film of Pt (100) on Mo$_{3}$B$_{2}$ (100) by r2SCAN+rVV10 -> W$_{sep}$ 5.43 J m⁻², shortest interatomic distance across the interface 2.15 Å, contact potential difference 1.27 eV
film of CdO (100) on BP (110) by r2SCAN+rVV10 -> W$_{sep}$ 1.61 J m⁻², shortest interatomic distance across the interface 1.45 Å
film of CaO (100) on Al$_{5}$C$_{3}$N (0001) by r2SCAN+rVV10 -> W$_{sep}$ 0.835 J m⁻², shortest interatomic distance across the interface 1.89 Å, interface dipole (ID) -2.20 eV
film of NaBr (100) on AgAlSe$_{2}$ (101), fit 3 by r2SCAN+rVV10 -> W$_{sep}$ 0.244 J m⁻², shortest interatomic distance across the interface 2.46 Å, interface dipole (ID) -0.829 eV
film of Bi (0001) on PrMg (110) by r2SCAN+rVV10 -> W$_{sep}$ 1.15 J m⁻², shortest interatomic distance across the interface 2.87 Å, contact potential difference 0.51 eV
Pnma PtSi(101) on R3m InSe(0001) by r2SCAN+rVV10 (remark: this method failed a lab check: work of separation) -> W$_{sep}$ 0.428 J m⁻²
film of Ca$_{2}$AsI (10$\bar{1}$4) on HgCdTe$_{2}$ (100) [zincblende (110)] by r2SCAN+rVV10 -> W$_{sep}$ 0.55 J m⁻², shortest interatomic distance across the interface 2.66 Å, interface dipole (ID) -0.77 eV
LaOBr (001) covered by Nb (110) by r2SCAN+rVV10 (remark: this method failed a lab check: a work of adhesion's change between two substrates) -> W$_{sep}$ 0.570 J m⁻², interfacial work of adhesion (bounded above by 2γ of the metal) 0.570 J m⁻², wetting angle θ 140 degrees
film of Bi$_{2}$Se$_{3}$ (0001) on Ge$_{2}$Sb$_{2}$Te$_{5}$ (0001) by r2SCAN+rVV10 -> W$_{sep}$ 0.328 J m⁻², shortest interatomic distance across the interface 3.72 Å
film of NaCl (100) on CaTiO$_{3}$ (010) by r2SCAN+rVV10 -> W$_{sep}$ 1.06 J m⁻², shortest interatomic distance across the interface 2.38 Å, interface dipole (ID) -0.232 eV
R-3m Bi4Se3(0001) on Pca21 HfO2(100) by r2SCAN+rVV10 (remark: this method failed a lab check: work of separation) -> W$_{sep}$ 0.40 J m⁻²
film of CdSnP$_{2}$ (110) on trigonal SiO$_{2}$ (01$\bar{1}$1) by r2SCAN+rVV10 -> W$_{sep}$ 0.551 J m⁻², shortest interatomic distance across the interface 1.65 Å, interface dipole (ID) 0.0324 eV
film of Pd$_{3}$S (110) on TiSi$_{2}$ (111) (Fddd), fit 2 by r2SCAN+rVV10 -> W$_{sep}$ 3.39 J m⁻², shortest interatomic distance across the interface 2.26 Å, contact potential difference 0.347 eV
film of hexagonal MoS$_{2}$ (0001) on Nb$_{2}$O$_{5}$ (100) by r2SCAN+rVV10 -> W$_{sep}$ 0.39 J m⁻², shortest interatomic distance across the interface 2.98 Å, interface dipole (ID) -0.30 eV
film of CsBr (110) on CdZnTe$_{2}$ (112) [zincblende (110)] by r2SCAN+rVV10 -> W$_{sep}$ 0.266 J m⁻², shortest interatomic distance across the interface 2.89 Å, interface dipole (ID) -1.55 eV
film of Ru$_{5}$Si$_{3}$ (010) on WN (10$\bar{1}$0) by r2SCAN+rVV10 -> W$_{sep}$ 2.33 J m⁻², shortest interatomic distance across the interface 1.84 Å, contact potential difference -0.514 eV
Fd-3m ZnAl2O4(110) on P-4m2 Si3Ge(112) [diamond structure (110)] by r2SCAN+rVV10 -> W$_{sep}$ 1.70 J m⁻², shortest interatomic distance across the interface 1.73 Å, interface dipole (ID) -0.490 eV
film of SrSe (100) on Te (10$\bar{1}$0) by r2SCAN+rVV10 -> W$_{sep}$ 0.382 J m⁻², shortest interatomic distance across the interface 3.14 Å, interface dipole (ID) -0.575 eV
film of Co$_{2}$AlSi$_{2}$ (01$\bar{1}$1) on NaBr (100) by r2SCAN+rVV10 (remark: this method failed a lab check: work of separation) -> W$_{sep}$ 0.298 J m⁻²
film of MnTe (0001) on BaCu$_{2}$S$_{2}$ (100), fit 3 by r2SCAN+rVV10 -> W$_{sep}$ 0.831 J m⁻², shortest interatomic distance across the interface 2.32 Å, interface dipole (ID) 1.84 eV
Ga-terminated Ti$_{2}$GaC (0001) covered by V (110) by r2SCAN+rVV10 -> W$_{sep}$ 4.11 J m⁻², interfacial work of adhesion (bounded above by 2γ of the metal) 4.11 J m⁻², wetting angle θ 66.0 degrees, metal–substrate distance 2.14 Å
film of Ba$_{4}$As$_{2}$O (001) on monoclinic BiVO$_{4}$ (010) by r2SCAN+rVV10 -> W$_{sep}$ 1.02 J m⁻², shortest interatomic distance across the interface 2.59 Å, interface dipole (ID) -2.12 eV
film of LaCuOS (102) on LaCuOSe (102) by r2SCAN+rVV10 -> W$_{sep}$ 1.67 J m⁻², shortest interatomic distance across the interface 2.34 Å, interface dipole (ID) -0.279 eV
Fd-3m MgSc2S4(100) on P42/mnm MgSb2O6(001) by r2SCAN+rVV10 -> W$_{sep}$ 1.81 J m⁻², shortest interatomic distance across the interface 1.65 Å, interface dipole (ID) 0.746 eV